Simulation summary

Within DFT-r2SCAN, the Ti-Rh-Al compound TiRh3Al2 (P4/mmm) is found to have an Al NQCC (absolute value) of 1.29 MHz and a highest ν_NQR(Al) of 0.387 MHz.
Within DFT-r2SCAN, Nb2Ni2Pt (P4/mbm) is found to have a Ni NQCC (absolute value) of 19.7 MHz and a highest ν_NQR(Ni) of 9.91 MHz.
Ge2As2Te5 (P-3m1) was studied in r2SCAN+rVV10, where its As NQCC (absolute value) equals 2.27 MHz and its highest ν_NQR(As) equals 1.13 MHz.
Within DFT-r2SCAN, the cesium rubidium vanadium oxide Cs2RbVO4 (P2_1/m) is found to have a V NQCC (absolute value) of 1.52 MHz and a highest ν_NQR(V) of 0.313 MHz.
C32H30Mn2N2O10 (P-1) was studied in r2SCAN+rVV10, where its Mn NQCC (absolute value) equals 25.5 MHz and its highest ν_NQR(Mn) equals 7.08 MHz.
Within r2SCAN+rVV10, KHCO3 (P21/c) is found to have a H NQCC (absolute value) of 0.148 MHz, a highest ν_NQR(H) of 0.119 MHz, a V_zz(C) of 2.71 ×10²¹ V/m² and a η_Q(C) of 0.84.
ordered NaBa0.5Ca0.5Br3 (R3) was studied in r2SCAN+rVV10, where its Ca NQCC (absolute value) equals 0.136 MHz and its highest ν_NQR(Ca) equals 0.029 MHz.
GaV4N2S (P-6m2) was studied in DFT-r2SCAN, where its N NQCC (absolute value) equals 0.044 MHz, its highest ν_NQR(N) equals 0.033 MHz, its V_zz(S) equals 3.82 ×10²¹ V/m², its η_Q(S) equals 0.00, its S NQCC (absolute value) equals 6.41 MHz and its highest ν_NQR(S) equals 3.21 MHz.
Within r2SCAN+rVV10, C4H6ClCuN10 (P2/c) is found to have a Cl NQCC (absolute value) of 19.4 MHz and a highest ν_NQR(Cl) of 9.73 MHz.
TiAsS (Immm) was studied in DFT-r2SCAN, where its As NQCC (absolute value) equals 126 MHz, its highest ν_NQR(As) equals 65.0 MHz, its V_zz(S) equals -1.12 ×10²¹ V/m², its η_Q(S) equals 0.56, its S NQCC (absolute value) equals 1.88 MHz and its highest ν_NQR(S) equals 0.986 MHz.
the Zr-Ni-Zn compound Zr2Ni2Zn (Immm) was studied in DFT-r2SCAN, where its Ni NQCC (absolute value) equals 15.0 MHz, its highest ν_NQR(Ni) equals 8.14 MHz, its V_zz(Zn) equals 6.65 ×10²¹ V/m², its η_Q(Zn) equals 0.63, its Zn NQCC (absolute value) equals 19.6 MHz and its highest ν_NQR(Zn) equals 5.51 MHz.
KNp(AsO4)2 (C2/m) was studied in r2SCAN+U, where its As NQCC (absolute value) equals 99.6 MHz and its highest ν_NQR(As) equals 52.9 MHz.
SrLaAgSi3 (Fmmm) was studied in DFT-r2SCAN, where its La NQCC (absolute value) equals 6.93 MHz, its highest ν_NQR(La) equals 1.45 MHz, its V_zz(Ag) equals 9.24 ×10²¹ V/m² and its η_Q(Ag) equals 0.27.
the calcium protactinium chloride CaPaCl6 (R-3) was studied in r2SCAN+rVV10, where its Cl NQCC (absolute value) equals 9.82 MHz and its highest ν_NQR(Cl) equals 5.01 MHz.
Within DFT-r2SCAN, SrIrCuSi2 (I-4m2) is found to have a Cu NQCC (absolute value) of 13.4 MHz, a highest ν_NQR(Cu) of 6.68 MHz, a V_zz(Si) of -2.75 ×10²¹ V/m² and a η_Q(Si) of 0.68.
TaMoNi14 (P4/mmm) was studied in DFT-r2SCAN, where its Mo NQCC (absolute value) equals 0.698 MHz and its highest ν_NQR(Mo) equals 0.210 MHz.
Within DFT-r2SCAN, the rubidium ytterbium zirconium fluoride RbYbZrF7 (Cmcm) is found to have a Zr NQCC (absolute value) of 9.08 MHz and a highest ν_NQR(Zr) of 2.71 MHz.
Within r2SCAN+rVV10, Cr(O2)F4 (P-1) is found to have an O NQCC (absolute value) of 7.97 MHz and a highest ν_NQR(O) of 2.35 MHz.
Within DFT-r2SCAN, the strontium palladium zinc germanide Sr2PdZn4Ge3 (P-4m2) is found to have a Pd NQCC (absolute value) of 128 MHz and a highest ν_NQR(Pd) of 38.3 MHz.
Within DFT-r2SCAN, the potassium bismuth beryllium fluoride KBiBeF6 (P2_1/m) is found to have a Bi NQCC (absolute value) of 72.8 MHz, a highest ν_NQR(Bi) of 11.2 MHz, a V_zz(Be) of -0.092 ×10²¹ V/m², a η_Q(Be) of 0.74, a Be NQCC (absolute value) of 0.118 MHz and a highest ν_NQR(Be) of 0.064 MHz.
Ba2CoMnAl2F14 (C2/c) was studied in r2SCAN+U, where its Co NQCC (absolute value) equals 91.2 MHz, its highest ν_NQR(Co) equals 19.4 MHz, its V_zz(Mn) equals -5.99 ×10²¹ V/m², its η_Q(Mn) equals 0.67, its Mn NQCC (absolute value) equals 47.8 MHz and its highest ν_NQR(Mn) equals 13.3 MHz.
Within DFT-r2SCAN, Ba2Sr3GaAl5 (P-6m2) is found to have a Ga NQCC (absolute value) of 10.4 MHz and a highest ν_NQR(Ga) of 5.18 MHz.
Within r2SCAN+U, the rubidium actinium copper oxide RbAcCuO3 (C2/m) is found to have a Cu NQCC (absolute value) of 17.2 MHz, a highest ν_NQR(Cu) of 8.62 MHz, a V_zz(Ac) of 20.4 ×10²¹ V/m² and a η_Q(Ac) of 0.04.
Within r2SCAN+rVV10, Ba2InAsO (P2_1/m) is found to have an As NQCC (absolute value) of 83.0 MHz, a highest ν_NQR(As) of 43.1 MHz, a V_zz(O) of 5.92 ×10²¹ V/m², a η_Q(O) of 0.22, an O NQCC (absolute value) of 3.67 MHz and a highest ν_NQR(O) of 1.09 MHz.